MnMgBaF7 (P2_1/c)
functional: r2SCAN+U shifted to the HSE06 gap
direct-transition absorption onset at α = 1 × 10⁴ cm⁻¹: 3.74 eV
calculated excess of the optical onset over the energy gap: 0.14 eV
direct-transition absorption onset at α = 10 × 10⁴ cm⁻¹: 6.74 eV
direct absorption coefficient at 589 nm: 0.00 per μm
limiting efficiency of a 0.5-micrometre-thick solar cell based on the direct absorption spectrum: 0.4 %

BiTlCl6 (P312), on the lattice of InBiCl6
functional: HSE06+D3
lowest zone-centre optic mode frequency (negative when imaginary): 36.66 cm^-1

Al5MnNb2 (P4/nmm), double counting: fixed, bands: r2scan, kelvin: 600
functional: r2SCAN+DMFT at 600 K with a fixed double counting
magnetic-ion contribution to the states at the poorer edge of the DMFT gap (0 if there is no gap or a wide band sets it): 0.00 %

modified spinel Mg2SiO4, point defect Sn_{Mg} (site 2 of 3), 1 in 16
functional: HSE06 hybrid DFT
unit-cell parameter a: 5.755 Å
lattice constant b: 11.51 Å
lattice parameter c: 8.370 Å
average distance from the dopant site to its 6 nearest neighbors: 2.335 Å
change in average atomic volume: 3.043 %

BaCuZnP2 (C2/m)
functional: r2SCAN meta-GGA
unscreened plasma frequency: 2.56 eV
Fermi velocity v_F (rms): 4.27 ×10⁵ m/s
resistivity–mean free path product (ρλ): 34.4 ×10⁻¹⁶ Ω m²
minimum plasma energy ħω_p: 0.95 eV
ħω_p (max): 3.15 eV
best-axis ρλ: 22.6 ×10⁻¹⁶ Ω m²

C15H18N2 (P-1)
functional: r2SCAN+rVV10
modulus of elasticity in shear: 5.2 GPa
Young's modulus: 13.5 GPa
Poisson coefficient: 0.30
density: 1.25 g/cm³
bulk modulus under hydrostatic loading: 10.6 GPa
A^U: 3.0

Sr2ZnS3 (Pnma), As substituting for S (site 2 of 3), 1 in 24
functional: DFT (PBEsol)
substitution energy: 3.1 eV

UPt3 (P63/mmc), (0001) surface, 5.0 Å film
functional: mBEEF
electronic density of states near the Fermi level (within about 0.2 eV): 1.062 states/eV per atom
electron spin polarization in an energy window around E_F: 70.41 %
maximum spin magnetic moment on a single atom: 1.805 μB

Al3Cu2RhSc3 (P-62m)
functional: TPSS
calculated E_g: 0.0 eV

InZnGeAs3 (Cm), point defect Zn_{In}
functional: r2SCAN+rVV10 with HSE06 band edges
transition level ε(0/1-) measured from the VBM: 0.05 eV
transition level ε(0/1-) measured down from the CBM: 0.26 eV

GaRh6Hf (P4/mmm), neutral point defect O_{i}, 32-atom cell, from the pure elements
functional: TM
remark: doubtful: it includes the strain energy of another functional's geometry
E_f: -1.0 eV

Sc2ON (C2/c)
functional: r2SCAN meta-GGA
unscreened plasma frequency: 5.35 eV
Fermi velocity v_F (rms): 6.95 ×10⁵ m/s
resistivity–mean free path product (ρλ): 12.4 ×10⁻¹⁶ Ω m²
minimum plasma energy ħω_p: 4.89 eV
ħω_p (max): 5.70 eV
best-axis ρλ: 11.3 ×10⁻¹⁶ Ω m²